First-principles data

PET-OMAD-S (machine-learned potential) predicts that RbScH4 (I-4m2) has a conventional cell volume of 188.4 Å³, a number of formula units Z of 2 and a volume per atom of 15.70 Å³.
PBEsol predicts that HgLi2Br4 (P-42m, tetragonal) has a unit-cell volume of 197.8 Å³, a number of formula units Z of 1 and a volume per atom of 28.26 Å³.
r2SCAN+rVV10 predicts that RbNiPS4 (I4/mcm) has a unit cell volume of 760.5 Å³ and a number of formula units Z of 4.
r2SCAN gives Ni16Zr3Y5As12 (P-62m, hexagonal) a volume of the conventional unit cell of 545.0 Å³, a number of formula units Z of 1 and a volume per atom of 15.14 Å³.
PBE predicts that half-Heusler BiMgLi (F-43m, cubic) has a unit-cell volume of 318.0 Å³, a number of formula units Z of 4 and a volume per atom of 26.50 Å³.
MS0 gives InSbO2 (R-3m) a unit cell volume (hexagonal axes) of 192.6 Å³ and a number of atoms in the cell of 12.
r2SCAN gives delta-TaN (Fm-3m) a unit cell volume (8 atoms) of 84.96 Å³.
PBEsol gives GaAl2P2As (Imm2, orthorhombic) a volume of the conventional unit cell (12 atoms) of 253.8 Å³ and a volume per atom of 21.15 Å³.